DFT results

When the point defect K_Ba in BaZn₂(AsO₄)₂ (space group No. 14) is calculated with hybrid DFT (HSE06) (remark: further charges may be stable), the (1+/1−) defect level above the top of the valence band is 0.80 eV and the (1+/1−) defect level below the bottom of the conduction band is 4.39 eV.
We ran hybrid DFT (HSE06) on O vacancy in CdPtGeO5 (space group C2/c) (site 8f at 0.11 0.21 0.62) (remark: further charges may be stable) and found that its (0/1−) defect level above the top of the valence band is 1.55 eV, its (0/1−) defect level below the bottom of the conduction band is 0.81 eV, its (1−/2−) defect level above the top of the valence band is 2.35 eV and its (1−/2−) defect level below the bottom of the conduction band is 0.01 eV.
When the point defect Se_Br in copper(I) tetrabromoaluminate (space group No. 112) is calculated with DD-RSH-CAM (remark: further charges may be stable), the (0/1−) defect level above the top of the valence band is 3.42 eV and the (0/1−) defect level below the bottom of the conduction band is 2.70 eV.
We ran r2SCAN with HSE06 band edges on the point defect V_B in K₂Zr(BO₃)₂ (space group No. 166) and found that its (2+/1+) defect level above the top of the valence band is 0.56 eV, its (2+/1+) defect level below the bottom of the conduction band is 4.73 eV, its (1+/1−) defect level above the top of the valence band is 1.91 eV, its (1+/1−) defect level below the bottom of the conduction band is 3.39 eV, its (2−/3−) defect level above the top of the valence band is 2.63 eV and its (2−/3−) defect level below the bottom of the conduction band is 2.67 eV.